{"formula": "Zr4Co7Ge6", "sg": "Im-3m", "xc": "DFT-r2SCAN", "EFG tensor eigenvalue Vzz for Zr [×10²¹ V/m²]": 13.6, "(Vxx − Vyy)/Vzz at the Zr site": 0.01, "magnitude of the Zr quadrupole coupling constant [MHz]": 58.0, "highest-frequency Zr NQR line [MHz]": 17.4, "EFG tensor eigenvalue Vzz for Ge [×10²¹ V/m²]": 5.67, "(Vxx − Vyy)/Vzz at the Ge site": 0.00}
{"formula": "CsRb2K2ReO6", "sg": "C2/m", "xc": "DFT-r2SCAN", "EFG tensor eigenvalue Vzz for Re [×10²¹ V/m²]": 2.25, "(Vxx − Vyy)/Vzz at the Re site": 0.63, "magnitude of the Re quadrupole coupling constant [MHz]": 105, "highest-frequency Re NQR line [MHz]": 29.7}
{"formula": "RaZnCm2S5", "sg": "I4/mcm", "xc": "DFT-r2SCAN", "EFG tensor eigenvalue Vzz for Ra [×10²¹ V/m²]": -11.3, "(Vxx − Vyy)/Vzz at the Ra site": 0.00, "EFG tensor eigenvalue Vzz for Zn [×10²¹ V/m²]": -3.18, "(Vxx − Vyy)/Vzz at the Zn site": 0.00, "magnitude of the Zn quadrupole coupling constant [MHz]": 9.37, "highest-frequency Zn NQR line [MHz]": 2.81}
{"formula": "LaRh3BAs", "sg": "Cmcm", "xc": "DFT-r2SCAN", "EFG tensor eigenvalue Vzz for La [×10²¹ V/m²]": -5.63, "(Vxx − Vyy)/Vzz at the La site": 0.84, "magnitude of the La quadrupole coupling constant [MHz]": 28.1, "highest-frequency La NQR line [MHz]": 5.56, "EFG tensor eigenvalue Vzz for B [×10²¹ V/m²]": 0.53, "(Vxx − Vyy)/Vzz at the B site": 0.44}
{"formula": "C14H14O2S2", "sg": "P-1", "xc": "r2SCAN+rVV10", "EFG tensor eigenvalue Vzz for O [×10²¹ V/m²]": 14.4, "(Vxx − Vyy)/Vzz at the O site": 0.41, "magnitude of the O quadrupole coupling constant [MHz]": 8.89, "highest-frequency O NQR line [MHz]": 2.59, "EFG tensor eigenvalue Vzz for S [×10²¹ V/m²]": -27.1, "(Vxx − Vyy)/Vzz at the S site": 0.63}